{"formula": "Li1 Mg3 Mo1 O5", "sg": "P2, No. 3", "xc": "r²SCAN+U", "magnetic moment [μB/formula unit]": 0.00}